Simulation summary

compound & symmetry & theory & result \\
\hline
HfTa₂Nb₂ & No. 12 & HSE & volume of the unit cell 188.2 Å³; number of formula units Z 2; volume per atom 18.82 Å³ \\
Ba2Ta15O32 & R-3 & r²SCAN & volume of the unit cell (hexagonal axes, 147 atoms) 1876 Å³; volume per atom 12.76 Å³ \\
Ni₂CuIn₂ & No. 156 & r²SCAN-L & volume of the unit cell 80.79 Å³; number of formula units Z 1 \\
HfSn₃S₃Se₅ & No. 156 & rVV10 & volume of the unit cell (12 atoms) 306.1 Å³ \\
WMoP₂Cl₂ & No. 187 & PBE+D3(BJ) & volume of the unit cell 100.4 Å³; number of formula units Z 1; volume per atom 16.74 Å³ \\
AuRhS₂ & No. 166 & DFT-LDA & volume of the unit cell (hexagonal axes) 218.5 Å³; number of atoms in the cell 12 \\
NbW₃Pt₂Al₆ & No. 160 & r²SCAN & volume of the unit cell (hexagonal axes) 535.3 Å³; number of atoms in the cell 36 \\
NiAs-type ScTe & P63/mmc & GGA-PBE & volume of the unit cell (Z = 2) 102.9 Å³ \\
NbMo₃V₈ & No. 115 & r²SCAN & volume of the unit cell (12 atoms) 172.6 Å³ \\
Sr₂PdRhO₆ & No. 12 & r²SCAN & volume of the unit cell (Z = 2) 268.8 Å³ \\
Cd₂ZnS₂Se & No. 119 & PET-OMat-S (machine-learned potential) & volume of the unit cell (Z = 2) 302.0 Å³ \\
FePd₂Ga & No. 123 & GGA-PBEsol & volume of the unit cell (Z = 1) 55.03 Å³; volume per atom 13.76 Å³ \\
MnSnN₂ & No. 33 & r²SCAN+rVV10 & volume of the unit cell (16 atoms) 222.6 Å³ \\
Sc₅AgSe₈ & No. 82 & HSE & volume of the unit cell 659.4 Å³; number of atoms in the cell 28 \\
chalcopyrite lithium gallium telluride & - & HSE & volume of the unit cell (Z = 4) 480.6 Å³ \\
CuAgHgSnTe4 & I-4 & BEEF-vdW & volume of the unit cell (Z = 2) 546.0 Å³ \\
TaNiSi2 & I4/mmm & GGA-PBE & volume of the unit cell (Z = 2) 108.7 Å³; volume per atom 13.58 Å³ \\
ferric selenite & No. 176 & rev-vdW-DF2 & volume of the unit cell (Z = 2) 396.2 Å³; volume per atom 14.15 Å³ \\
SrPb₃ & No. 221 & PBE+D3(BJ) & volume of the unit cell 125.8 Å³; number of formula units Z 1 \\
TiFePt₂ & No. 139 & r²SCAN & volume of the unit cell 115.6 Å³; number of formula units Z 2; volume per atom 14.44 Å³ \\
chalcopyrite silver aluminium selenide & No. 122 & r²SCAN+rVV10 & volume of the unit cell 388.3 Å³; number of atoms in the cell 16 \\
Ca₂AgAu₃Sn₄ & No. 115 & r²SCAN & volume of the unit cell (10 atoms) 241.9 Å³ \\
Sc₅Ga₃N₈ & No. 166 & r²SCAN0 & volume of the unit cell (hexagonal axes) 502.1 Å³; number of formula units Z 3; volume per atom 10.46 Å³ \\
GaTaW₈Se₃S₁₅ & No. 164 & r²SCAN & volume of the unit cell (Z = 2) 1211 Å³; volume per atom 21.62 Å³ \\
LiCaFeAs₂ & No. 14 & HSE & volume of the unit cell 417.6 Å³; number of formula units Z 4 \\
ScAl₂N₃ & No. 119 & GAM & volume of the unit cell 143.1 Å³; number of formula units Z 2 \\
Zn₃WO₅ & No. 143 & r²SCAN & volume of the unit cell (54 atoms) 616.1 Å³; volume per atom 11.41 Å³ \\
Co₃RuBe₄ & No. 42 & r²SCAN & volume of the unit cell 300.8 Å³; number of atoms in the cell 32 \\
Mn₂CoNi₂ & No. 12 & r²SCAN & volume of the unit cell 117.3 Å³; number of formula units Z 2 \\
Pd₃PtNi₆ & No. 6 & GGA-PBEsol & volume of the unit cell 122.7 Å³; number of formula units Z 1 \\
gallium(III) oxide & No. 164 & GGA-PBE & volume of the unit cell (5 atoms) 58.72 Å³ \\
RbPuTe₂ & No. 194 & r²SCAN+rVV10 & volume of the unit cell 308.8 Å³; number of formula units Z 2; volume per atom 38.60 Å³ \\